First-principles data

At the DFT (PBE) level, BiAgO₂ (space group R-3m) shows a cell volume (hexagonal axes, 12 atoms) of 227.0 Å³ and a volume per atom of 18.91 Å³. At the r2SCAN+D3(BJ) level, CdHgSe₂ (space group P-4m2) shows a cell volume (4 atoms) of 115.1 Å³. According to r2SCAN+rVV10, Co₃CuAl₄ (space group P2/m) has a cell volume (8 atoms) of 94.30 Å³. At the r2SCAN meta-GGA level, NiPd₂Cu₃P₆ (space group R-3) shows a cell volume (hexagonal axes) of 521.2 Å³ and a number of atoms in the cell of 36. According to DFT-LDA, CdI2-type HfSe₂ has a cell volume of 70.05 Å³ and a number of formula units Z of 1. At the HSE06 hybrid DFT level, ZrI₂Br (space group Amm2) shows a cell volume (16 atoms) of 716.3 Å³ and a volume per atom of 44.77 Å³. According to PET-OMat-S (machine-learned potential), PbHg₂S₂Se (space group Cmc2₁) has a cell volume (Z = 4) of 738.7 Å³. At the r2SCAN meta-GGA level, BaV2F7 (space group C2/c) shows a cell volume (Z = 4) of 536.0 Å³. According to DFT (PBE), LaNiC₂ (space group Amm2) has a cell volume (8 atoms) of 112.1 Å³. At the BLYP level, Pd2In3 (space group P-3m1) shows a cell volume of 114.4 Å³ and a number of formula units Z of 1. At the DFT (PBEsol) level, Zr₂Si (space group Pnma) shows a cell volume of 229.8 Å³, a number of atoms in the cell of 12 and a volume per atom of 19.15 Å³. At the PET-MAD-S 1.6+D3(BJ) (machine-learned potential) level, CdAs₂S₄ (space group R-3m) shows a cell volume (hexagonal axes) of 425.8 Å³ and a number of atoms in the cell of 21. At the DFT (PBEsol) level, Cu₂Ga₄S₆IBr (space group P1) (remark: doubtful: it relaxed to a cell whose proportions differ from the given one's by over 8%) shows a cell volume of 305.7 Å³, a number of atoms in the cell of 14 and a volume per atom of 21.83 Å³. According to DFT (PBEsol), Ni₂ZrGeN₄ (space group Cm) has a cell volume (16 atoms) of 241.6 Å³ and a volume per atom of 15.10 Å³. At the r2SCAN meta-GGA level, EuGd₂S₄ (space group I-42d) shows a cell volume of 614.0 Å³ and a number of formula units Z of 4. At the r2SCAN+SOC level, TiTa₂Ru (space group I4/mmm) shows a cell volume of 261.8 Å³, a number of atoms in the cell of 16 and a volume per atom of 16.37 Å³. At the DFT-LDA level, Sc₂SbSe (space group R-3m) shows a cell volume (hexagonal axes) of 258.4 Å³ and a number of formula units Z of 3. At the r2SCAN meta-GGA level, Sn₄P₇N (space group R3) shows a cell volume (hexagonal axes) of 714.7 Å³, a number of atoms in the cell of 36 and a volume per atom of 19.85 Å³. At the r2SCAN+SOC level, Al₂SbAs (space group P4/mmm) shows a cell volume of 84.06 Å³ and a number of atoms in the cell of 4. At the r2SCAN meta-GGA level, CaPdGa (space group Pnma) shows a cell volume of 241.0 Å³ and a number of atoms in the cell of 12. According to optB88-vdW, CaTaN2 (space group R-3m) has a cell volume (hexagonal axes, 12 atoms) of 145.5 Å³ and a volume per atom of 12.12 Å³. At the r2SCAN meta-GGA level, Y₈P₃NS₄ (space group R-3m) shows a cell volume (hexagonal axes, 48 atoms) of 1010 Å³. At the DFT (PBE) level, B2 PdCu (space group Pm-3m) shows a cell volume of 27.41 Å³, a number of formula units Z of 1 and a volume per atom of 13.71 Å³. At the DFT (PBEsol) level, Co₃Si (space group P6₃/mmc) shows a cell volume (Z = 2) of 80.80 Å³. At the optB88-vdW level, VMoN₂ (space group P-3m1) shows a cell volume (4 atoms) of 37.66 Å³ and a volume per atom of 9.415 Å³. At the DFT (PBE) level, In₂PSb (space group P4/mmm) shows a cell volume (4 atoms) of 102.7 Å³. According to r2SCAN+U, CdMnO₂ (space group P4/mmm) has a cell volume of 48.64 Å³, a number of formula units Z of 1 and a volume per atom of 12.16 Å³. At the AM05 level, RuPtAgAl (space group F-43m) shows a cell volume of 232.2 Å³ and a number of atoms in the cell of 16. According to SG4, ZrTa2C (space group Cmmm) has a cell volume (Z = 2) of 127.5 Å³. At the r2SCAN+U level, Na₂CaNpCl₈ (space group P2/m) shows a cell volume of 341.4 Å³, a number of formula units Z of 1 and a volume per atom of 28.45 Å³. At the HSE06 hybrid DFT level, La₂FeMoO₆ (space group P2₁/c) shows a cell volume of 254.8 Å³ and a number of atoms in the cell of 20. At the SevenNet-0 (machine-learned potential) level, Ti₄CoAu (space group P4/mmm) shows a cell volume of 93.92 Å³, a number of formula units Z of 1 and a volume per atom of 15.65 Å³.